DFT results

Within r²SCAN, Ti3Pd2Sn3 (P-62m) is found to have a V/N of 18.3 Å3/atom.
Within HSE06 + spin-orbit coupling, hole carriers in BaPtO2 (Cmcm) is found to have a Seebeck coefficient at 900 K and a carrier concentration of 1e+18 cm⁻³ of 763 μV K⁻¹, a Seebeck coefficient at 900 K and a carrier concentration of 1e+19 cm⁻³ of 564 μV K⁻¹, a Seebeck coefficient at 900 K and a carrier concentration of 1e+20 cm⁻³ of 365 μV K⁻¹ and a Seebeck coefficient at 900 K and a carrier concentration of 1e+21 cm⁻³ of 160 μV K⁻¹.
Within r2SCAN with HSE06 band edges, the Si_N defect in Sc2(CN2)3 (scandium carbodiimide) (R-3c) (remark: further charges may be stable) is found to have an unpaired-electron count n_unp at a net charge of +3 of 0.00, an unpaired-electron count n_unp at a net charge of +1 of 0.00, an unpaired-electron count n_unp at a net charge of 0 of 1 and an unpaired-electron count n_unp at a net charge of -1 of 0.00.
Within r²SCAN, Ti2V3Al2 (C2/m) is found to have a Fermi-level density of states of 0.73 per eV per atom.
Within r2SCAN+rVV10, a Ni3Si(100)/Y2SiO5(20-1) stack (remark: this method failed a lab check: work of separation) is found to have a work of separation of 1.49 J/m².
Within r²SCAN, Ba2GaO3F (P4/nmm) is found to have an average Bader volume per Ba atom of 22.8 Å3, an average Bader volume per Ga atom of 7.9 Å3, an average Bader volume per O atom of 13.4 Å3 and an average Bader volume per F atom of 16.0 Å3.
RbKCa2Sb2 (P4mm) (at 300 kelvin) was studied in r2SCAN+rVV10, where its median group velocity of heat-carrying phonons along the direction of lowest thermal conductivity equals 1.2 km/s and its median heat-carrier lifetime in the least thermally conductive direction equals 12 ps.
Within r2SCAN+U, V(CO3)2 (vanadium(IV) carbonate) (P21/c) is found to have a spontaneous magnetization of 0.12 T.
CdGa4Bi4Te (R3m) (+3% equibiaxial strain in (11-20)) was studied in HSE, where its V/N equals 34.2 Å3/atom.
Within r2SCAN+rVV10 with HSE06 band edges, LiBr(100)/RbF(100) is found to have a VBO (film − the substrate) of 1.59 eV and a CBO (film − the substrate) of -0.0174 eV.
Within r²SCAN, Ir-193 Moessbauer spectrometry of La7Rh4Ir (Cm) is found to have an Ir Mössbauer shift δ (w.r.t. Ir metal) of 3.61 mm/s.
Na2MgGeO4 (Pc) was studied in HSE, where its formation energy per atom equals -2.09 eV per atom.